| Formula | Symmetry | Method | Result |
|---|---|---|---|
| wurtzite InP | P63mc | DFT (PBEsol) | unit cell volume 101.1 Å³; number of formula units Z 2 |
| In₂TeSe | R3m, rhombohedral | PBE+D4 | unit cell volume (hexagonal axes) 385.3 Å³; number of formula units Z 3 |
| Hf2Ru2SiGe3 | Amm2 | PET-OMat-S (machine-learned potential) | unit cell volume 260.6 Å³; number of formula units Z 2 |
| Ru₅CoSi₂Ge | Amm2, orthorhombic | PET-OMat-S (machine-learned potential) | unit cell volume (18 atoms) 242.0 Å³ |
| niobium silver carbide Nb₂AgC | P6₃/mmc, hexagonal | DFT (r2SCAN) | unit cell volume (Z = 2) 121.4 Å³; volume per atom 15.18 Å³ |
| Rh₅Cu intermetallic | P4/mmm, tetragonal | DFT (PBEsol) | unit cell volume (Z = 1) 79.21 Å³; volume per atom 13.20 Å³ |
| InTa₂O₄F₃ | P4mm, tetragonal | DFT (r2SCAN) | unit cell volume (10 atoms) 159.2 Å³ |
| Sc₂Al intermetallic | P6₃/mmc, hexagonal | revPBE+D3 | unit cell volume 120.8 Å³; number of formula units Z 2 |
| Ca₃Al₂S₅Se | R3, rhombohedral | DFT (PBEsol) | unit cell volume (hexagonal axes, Z = 3) 810.6 Å³ |
| InAsSe₃ | Pnma, orthorhombic | r2SCAN+rVV10 | unit cell volume (Z = 4) 522.8 Å³ |
| La2CuZn | R3m | optPBE-vdW | unit cell volume (hexagonal axes, 12 atoms) 319.6 Å³; volume per atom 26.64 Å³ |
| ZrSe₂ (zirconium(IV) selenide) | C2/m, monoclinic | DFT-LDA | unit cell volume (Z = 6) 428.2 Å³ |
| zinc-blende GaP | F-43m | MACE-MPA-0 (machine-learned potential) | unit cell volume 167.1 Å³; number of atoms in the cell 8; volume per atom 20.88 Å³ |
| potassium calcium beryllium phosphide K₂CaBeP₂ | Ibam, orthorhombic | DFT (r2SCAN) | unit cell volume 602.2 Å³; number of atoms in the cell 24; volume per atom 25.09 Å³ |
| sodium lithium arsenide NaLi₂As | R3m, rhombohedral | DFT (r2SCAN) | unit cell volume (hexagonal axes, Z = 3) 248.0 Å³ |
| TiGe₂O₆ | C2/c, monoclinic | rigid-ion Morse (force field) | unit cell volume 465.8 Å³; number of atoms in the cell 36 |
| LiCoO₂ (lithium cobaltate) | Fd3̄m, cubic | r2SCAN+U | unit cell volume (Z = 16) 506.9 Å³; volume per atom 7.920 Å³ |
| alpha-Si3N4 | P31c | r2SCAN+rVV10 | unit cell volume 291.5 Å³; number of atoms in the cell 28; volume per atom 10.41 Å³ |
| Zr₅NbB₄C | C2/m, monoclinic | hybrid DFT (HSE06) | unit cell volume 325.9 Å³; number of atoms in the cell 22; volume per atom 14.81 Å³ |
| silver bismuth oxide AgBiO₂ | C2/m, monoclinic | SevenNet-l3i5 (machine-learned potential) | unit cell volume (Z = 4) 306.7 Å³; volume per atom 19.17 Å³ |
| rubidium potassium magnesium arsenide RbKMg₂As₂ | P4mm, tetragonal | PBEsol+D3(BJ) | unit cell volume (6 atoms) 154.0 Å³; volume per atom 25.66 Å³ |
| potassium indium antimonide KInSb | C2/m, monoclinic | hybrid DFT (HSE06) | unit cell volume 439.9 Å³; number of formula units Z 4; volume per atom 36.66 Å³ |
| Ca₂TiPt₇As₂P | I4̄m2, tetragonal | DFT (r2SCAN) | unit cell volume 456.6 Å³; number of atoms in the cell 26 |
| SrLa3As3S | P-6m2 | DFT (PBEsol) | unit cell volume 263.5 Å³; number of atoms in the cell 8 |
| In₂Al₂P₃As | R3m, rhombohedral | SevenNet-0 (machine-learned potential) | unit cell volume (hexagonal axes) 581.2 Å³; number of atoms in the cell 24; volume per atom 24.22 Å³ |
| cesium rubidium potassium hydride Cs₂RbKH₄ | P4/mmm, tetragonal | DFT-LDA | unit cell volume 207.6 Å³; number of formula units Z 1 |
| Ta2NbMo2 | C2/m | DFT (r2SCAN) | unit cell volume (20 atoms) 339.4 Å³ |
| BaAg₂SiSTe₃ | Cm, monoclinic | r2SCAN+rVV10 | unit cell volume (Z = 2) 471.2 Å³ |
| silver titanium fluoride Ag₃TiF₇ | Cm, monoclinic | hybrid DFT (HSE06) | unit cell volume (22 atoms) 326.7 Å³ |
| HfIr₂In intermetallic | P4/mmm, tetragonal | TPSS | unit cell volume 67.69 Å³; number of formula units Z 1 |
| lithium rhodium oxide LiRh₃O₆ | Pnma, orthorhombic | DFT (r2SCAN) | unit cell volume (40 atoms) 427.2 Å³; volume per atom 10.68 Å³ |
| Cs₂TiO₃ (cesium metatitanate) | Cmcm, orthorhombic | hybrid DFT (HSE06) | unit cell volume (Z = 4) 477.6 Å³; volume per atom 19.90 Å³ |